Task: estimate the r2SCAN+D4 result for metaarsenious acid (HAsO₂) (space group #7).
Answer: volume of the unit cell 103.0 Å³, number of formula units Z 2 and volume per atom 12.88 Å³

Task: estimate the r2SCAN+SOC result for N₂NbV (space group #25).
Answer: volume of the unit cell 38.91 Å³ and number of atoms in the cell 4

Q: What does r²SCAN give for Ga₂N₃Sc (space group #139)?
A: The volume of the unit cell is 121.8 Å³ and the number of formula units Z is 2.

Task: estimate the r²SCAN result for Nb₄W₅ (space group #139).
Answer: volume of the unit cell 300.8 Å³ and number of atoms in the cell 18